Simulation summary

1. Ga$_4$AsSb$_3$ (space group R3m, No. 160): PBEsol unit cell volume (hexagonal axes, 48 atoms) 1301 Å³
2. tungsten oxytetrachloride (space group I4, No. 79): rev-vdW-DF2 unit-cell volume 280.7 Å³, number of formula units Z 2
3. HgGa4P4S (space group R3m): PBEsol conventional cell volume (hexagonal axes, Z = 3) 628.3 Å³, volume per atom 20.94 Å³
4. Co$_2$PbGe$_2$ (space group P-3m1, No. 164): HISS unit-cell volume (5 atoms) 77.86 Å³
5. oxygen (space group P3$_2$21, No. 154): r²SCAN+D3(BJ) volume of the unit cell 104.2 Å³, number of atoms in the cell 9
6. C$_{14}$H$_{22}$Cl$_2$Cu$_2$N$_4$O$_2$ (space group P-1, No. 2): HSE06+D3(BJ) unit cell volume 435.4 Å³, number of atoms in the cell 46
7. Hf$_3$MoN$_6$ (space group P1, No. 1): r2SCAN unit cell volume 247.0 Å³, number of formula units Z 2
8. ScMo$_3$B$_6$ (space group Amm2, No. 38): r2SCAN cell volume 191.8 Å³, number of atoms in the cell 20
9. Mg$_3$BiH$_3$ (space group Pm-3m, No. 221): PBE cell volume V (7 atoms) 152.2 Å³
10. TiVP$_4$O$_{14}$ (space group P1, No. 1): PBE unit cell volume (Z = 1) 267.2 Å³, volume per atom 13.36 Å³
11. Nb2Si (space group I4/mcm): PBEsol cell volume V (12 atoms) 191.8 Å³
12. TlLiMg$_3$O$_4$ (space group Cm, No. 8): MACE-MPA-0 (machine-learned potential) volume of the unit cell (18 atoms) 236.2 Å³
13. Cr2OCl2 (space group Fddd): HSE06 volume of the unit cell (40 atoms) 771.6 Å³, volume per atom 19.29 Å³
14. Ga$_4$PAs$_3$ (space group Pc, No. 7): r²SCAN+rVV10 volume of the conventional unit cell 350.1 Å³, number of formula units Z 2
15. Sn3CSi (space group R3m): SevenNet-l3i5 (machine-learned potential) unit cell volume (hexagonal axes, Z = 6) 699.8 Å³, volume per atom 23.33 Å³
16. SrCa$_2$SiO$_5$ (space group I4/mcm, No. 140): PBEsol unit cell volume (36 atoms) 450.4 Å³, volume per atom 12.51 Å³
17. germanium dibromide (space group Fd-3m, No. 227): r2SCAN unit cell volume (Z = 16) 1478 Å³
18. Hf$_2$Cr$_3$CN$_4$ (space group R-3m, No. 166): r2SCAN conventional cell volume (hexagonal axes) 309.1 Å³, number of formula units Z 3
19. CsRbPdGe2 (space group P-6m2): r2SCAN unit cell volume (5 atoms) 223.3 Å³
20. Mo$_4$W$_5$ (space group P-3m1, No. 164): PBEsol conventional cell volume (9 atoms) 139.7 Å³
21. LuRh2Sn (space group Fm-3m): r2SCAN volume of the unit cell (16 atoms) 278.6 Å³
22. InAl3P3Sb (space group Amm2): PBEsol cell volume 376.5 Å³, number of formula units Z 2
23. beta-lithium antimonide: HSEsol unit cell volume (Z = 4) 272.0 Å³
24. 4H-barium ruthenate: PBEsol unit-cell volume (20 atoms) 266.3 Å³